Formula & Symmetry & System & Theory & Remark & Dissociative adsorption barrier of gas-phase NH$_{3}$ (r2SCAN) [eV] \\
\hline
TiNi$_{14}$Al & No. 123 & (101) slab & r²SCAN & on the TiNi7 side of (101), with the saddle 0.41 eV below the gas & 0.00 \\